Simulation summary

[DFT (r2SCAN)] chalcopyrite MgSiAs2 (I-42d, #122), T/K = 300: ω at 50% κph accumulation = 54 cm⁻¹, ω at 90% κph accumulation = 119 cm⁻¹